First-principles data

[PET-OMat-S (machine-learned potential)] orthorhombic MnFePt₂ [Pmmm]: cell volume V = 51.90 Å³, number of formula units Z = 1, volume per atom = 12.97 Å³
[r2SCAN+U+rVV10] monoclinic LiMnI₄ [P2/m]: unit cell volume (6 atoms) = 191.7 Å³
[r2SCAN+D3(BJ)] rhombohedral Zr₂V₂W₃ [R3̄m]: unit cell volume (hexagonal axes) = 344.2 Å³, number of atoms in the cell = 21, volume per atom = 16.39 Å³
[r2SCAN] Ba2AgTaO5 [Cmcm]: cell volume (36 atoms) = 583.9 Å³
[B3LYP] monoclinic Hg₃Se₂Br₂ [C2/m] (remark: it relaxed far from the starting structure): cell volume = 1931 Å³, number of formula units Z = 8
[r2SCAN+U] monoclinic CuCo₂F₆ [C2/m]: unit cell volume = 204.7 Å³, number of atoms in the cell = 18
[LDA] hexagonal TaCo [P6̄m2]: unit cell volume (2 atoms) = 27.46 Å³
[PET-OMat-S (machine-learned potential)] rhombohedral MnTi₂PbO₆ [R3]: unit-cell volume (hexagonal axes) = 363.1 Å³, number of formula units Z = 3
[r2SCAN] monoclinic Al₂Si₂O₇ [P2₁/m]: volume of the conventional unit cell = 224.9 Å³, number of atoms in the cell = 22
[r2SCAN+U+rVV10] LiNbO3-type gallium ferrite: unit cell volume (hexagonal axes) = 295.5 Å³, number of formula units Z = 6, volume per atom = 9.850 Å³
[r2SCAN] CaC2 [Immm]: unit-cell volume = 302.4 Å³, number of formula units Z = 6
[PET-OMAD-S (machine-learned potential)] tetragonal BaMgS₂ [P4/mmm]: cell volume V = 104.7 Å³, number of formula units Z = 1
[r2SCAN] tetragonal NaPt₄Cd₈ [I4/mmm]: conventional cell volume (Z = 2) = 516.6 Å³
[r2SCAN+rVV10] triclinic CuHg₃AlO₅ [P1]: cell volume = 577.6 Å³, number of formula units Z = 4
[MACE-MPA-0+D3(BJ) (machine-learned potential)] monoclinic YGaO₃ [C2/m]: conventional cell volume (Z = 4) = 273.1 Å³
[SCAN+rVV10] hexagonal SnZnSe₂ [P6₃mc]: volume of the conventional unit cell = 210.0 Å³, number of atoms in the cell = 8
[HSE06] LaYP2 [P4/mmm]: unit cell volume = 101.2 Å³, number of atoms in the cell = 4
[r2SCAN+rVV10] orthorhombic RbSrBi [Pnma]: unit cell volume (Z = 4) = 518.4 Å³
[MACE-MPA-0+D3(BJ) (machine-learned potential)] rhombohedral Sb₂Se₂Te [R3m]: unit cell volume (hexagonal axes, 15 atoms) = 419.0 Å³, volume per atom = 27.93 Å³
[r2SCAN] cubic Nb₃W₅ [Im3̄m]: unit-cell volume = 264.5 Å³, number of atoms in the cell = 16, volume per atom = 16.53 Å³
[r2SCAN] MgPd3Au2 [P-3m1]: unit cell volume (6 atoms) = 96.16 Å³, volume per atom = 16.03 Å³
[PBE] simple cubic germanium [Pm3̄m]: unit cell volume = 19.88 Å³, number of atoms in the cell = 1
[SOGGA11] orthorhombic W₂RuNi [Pmm2]: unit cell volume (Z = 1) = 57.37 Å³, volume per atom = 14.34 Å³
[r2SCAN+D3(BJ)] Cd3Hg2Se2Te3 [R3m]: cell volume (hexagonal axes) = 964.3 Å³, number of atoms in the cell = 30, volume per atom = 32.14 Å³